La₂(CN₂)NCl (#65) / r2SCAN / unit cell volume 511.0 Å³ / number of atoms in the cell 28 / volume per atom 18.25 Å³
ordered Hg₀.₅Zn₀.₅S (#31) / PBEsol / cell volume V (8 atoms) 176.0 Å³
CsSrInI₆ (#149) / vdW-DF3-opt2 (remark: doubtful: it relaxed to a cell whose proportions differ from the given one's by over 8%) / cell volume 446.6 Å³ / number of atoms in the cell 9 / volume per atom 49.62 Å³
ordered Cs₂.₅Rb₀.₅Au₂I (#12) / r2SCAN / cell volume V 1216 Å³ / number of atoms in the cell 24
L12 MnNi₃ (#221) / PBE / cell volume 45.35 Å³ / number of atoms in the cell 4
WRuN2 (P3m1) / HISS+SOC (remark: doubtful: it relaxed to a cell whose proportions differ from the given one's by over 8%) / unit cell volume (4 atoms) 46.02 Å³
InBr₂Cl (#1) / HSE06+D3(BJ) / volume of the conventional unit cell (Z = 2) 229.8 Å³
CrSbO₄ (#113) / r2SCAN+U+rVV10 / unit-cell volume (12 atoms) 129.1 Å³
Hf₂ZrAl₂ (#127) / r2SCAN / volume of the conventional unit cell (10 atoms) 198.9 Å³ / volume per atom 19.89 Å³
NbAg₄ (#87) / PBEsol / volume of the conventional unit cell (Z = 2) 167.4 Å³
TlAlAs₂ (#123) / PBE / unit-cell volume (4 atoms) 91.30 Å³
inverse spinel Zn₂SnO₄ (#74) / LDA / unit cell volume 315.5 Å³ / number of atoms in the cell 28
MoP (#187) / PBEsol / unit cell volume 28.30 Å³ / number of formula units Z 1
HfRhCuZn (#119) / r2SCAN / conventional cell volume (8 atoms) 118.6 Å³
MgCN₂ (#166) / r2SCAN / volume of the unit cell (hexagonal axes, 12 atoms) 129.7 Å³
NiPt₂ (#139) / r2SCAN / unit cell volume (Z = 2) 83.25 Å³ / volume per atom 13.88 Å³
Ti₂TaRu₃ (#123) / r2SCAN / unit-cell volume 88.98 Å³ / number of atoms in the cell 6
stannite Cu2CdSiTe4 (I-42m) / PET-MAD-S 1.6 (machine-learned potential) / cell volume V 448.8 Å³ / number of formula units Z 2 / volume per atom 28.05 Å³
ordered In₀.₇₅Ga₀.₂₅Br (#6) / r2SCAN+rVV10 / cell volume V (8 atoms) 240.5 Å³ / volume per atom 30.06 Å³
LiScP₈ (#2) / r2SCAN / unit cell volume (Z = 1) 196.7 Å³
MnRe₂O₈ (#164) / rVV10 (remark: not the ground state) / cell volume V 178.7 Å³ / number of formula units Z 1 / volume per atom 16.25 Å³
V₂Mn₃Fe₄Si₃ (#44) / r2SCAN / conventional cell volume (Z = 2) 260.2 Å³
ZrSeS (#164) / rev-vdW-DF2 / unit cell volume (Z = 2) 142.7 Å³ / volume per atom 23.78 Å³
ScIn₅N₆ (#115) / PBEsol / unit-cell volume (Z = 1) 183.5 Å³ / volume per atom 15.29 Å³